Computed values

## CuAlSe<sub>2</sub>(110) (I-42d)/Si(110) (Fd-3m) interface
r2SCAN+rVV10 results
ideal work of adhesion: 1.95 J m-2
minimum distance across the interface: 2.23 Å

## Nb<sub>5</sub>Se<sub>2</sub> (I4/mmm)
rev-vdW-DF2 results
ΔE<sub>f</sub>: -0.45 eV atom⁻¹

## BaSrMgAs<sub>2</sub> (Cmc2<sub>1</sub>)
r2SCAN+rVV10 and r2SCAN results
conduction-band Fröhlich electron–phonon coupling constant: 0.984
electron polaron binding energy E<sub>p</sub>: 23 meV
conduction-band polaron mass: 0.44 m0
hole Fröhlich coupling constant: 1.20
stabilisation energy of the hole polaron: 28 meV
polaronic hole mass: 0.72 m0

## Ge<sub>3</sub>Si (Pmma), ε<sub>biax</sub> = -3% in the (010) plane
DFT-PBEsol results
lowest ω<sub>opt</sub>(Γ) (< 0 if imaginary): 62.11 1/cm

## Hf<sub>3</sub>O<sub>3</sub>N<sub>2</sub> (Cm), V<sub>Hf</sub>, Wyckoff position 2a (0.72, 0, 0.87)
hybrid DFT (HSE06) results
(+1/+2) thermodynamic transition level above the valence band edge: 0.67 eV
(+1/+2) thermodynamic transition level below the conduction band edge: 3.75 eV

## Ti<sub>6</sub>Si<sub>2</sub>BC (C2/m), +2% equibiaxial strain in (001), other strain components zero
DFT (r2SCAN) results
mean nearest-neighbour (NN) spacing: 2.261 Å
shortest Si–X distance (X in the first shell): 2.652 Å
longest center-to-vertex distance in the Si coordination polyhedron: 3.371 Å

## Cu<sub>10</sub>ZnFe<sub>4</sub>Sn<sub>5</sub>S<sub>20</sub> (I-42m)
DFT (r2SCAN) results
abs(m<sub>spin</sub>) on Fe (SOC): 3.22 Bohr magnetons

## LaPtSi<sub>2</sub> (Cmcm)
DFT (r2SCAN) results
density: 8.24 g/cm^3
decomposition energy ΔE<sub>d</sub> (compound minus competing phases): -23 meV per atom
E<sub>coh</sub> per atom: 5.83 eV atom⁻¹
density of states at the Fermi energy: 0.33 per eV per atom

## Na<sub>3</sub>BP<sub>2</sub> (P2<sub>1</sub>/c), Ni<sub>Na</sub>, crystallographic site 4e, x/a = 0.26, y/b = 0.71, z/c = 0.18
r2SCAN with HSE06 band edges results
(0/+1) thermodynamic transition level above the valence band edge: 0.79 eV
(0/+1) thermodynamic transition level below the conduction band edge: 1.81 eV
(-1/0) thermodynamic transition level above the valence band edge: 1.61 eV
(-1/0) thermodynamic transition level below the conduction band edge: 0.99 eV

## Ti<sub>4</sub>SeS<sub>3</sub>Te<sub>4</sub> (Cm), with the lattice vectors of Hf<sub>4</sub>SeS<sub>3</sub>Te<sub>4</sub>
r2SCAN+D3(BJ) results
density of electronic states g(E) within roughly 0.4 eV on either side of the Fermi level: 0.367 states/eV per atom

## Sc3In2Al2N7 (R-3m), -1% biaxial strain in the (0001) plane
DFT (r2SCAN) results
V/N: 10.7 Å3/atom

## a-(B<sub>2</sub>O<sub>3</sub>)<sub>0.235</sub>(SiO<sub>2</sub>)<sub>0.457</sub>(CaO)<sub>0.309</sub>
DFT (r2SCAN) results
remark: a learned potential made the glass
DC dielectric constant: 5.830

## YAuSnS<sub>3</sub> (Pnma), temperature: 600 K
DFT (r2SCAN) results
third-order anharmonic force in classically sampled thermal configurations as a percent of the harmonic force: 29
Γ<sub>4ph</sub> as a percentage of Γ<sub>total</sub> for heat-carrying phonons: 24
off-diagonal contribution to lattice thermal conductivity in percent: 28

## CuAlTe<sub>2</sub>(001) (I-42d)/ZnIn<sub>2</sub>Te<sub>4</sub>(001) (I-4) interface, lattice match 3
r2SCAN+rVV10 with HSE06 band edges results
VBM of CuAlTe<sub>2</sub> relative to ZnIn<sub>2</sub>Te<sub>4</sub>: -0.252 eV
CBM of CuAlTe<sub>2</sub> relative to ZnIn<sub>2</sub>Te<sub>4</sub>: 0.413 eV

## Cs<sub>2</sub>Rb<sub>3</sub>LiI<sub>6</sub> (C2/m)
r2SCAN+rVV10 results
ΔE<sub>f</sub>: -1.62 eV atom⁻¹

## MgHg2S3 (Cmc21), S vacancy, site 8b at 0.16 0.33 0.88, in the growth that favours it most
r2SCAN+rVV10 with HSE06 band edges results
formation energy (E<sub>F</sub> = E<sub>g</sub>/2): 1.23 eV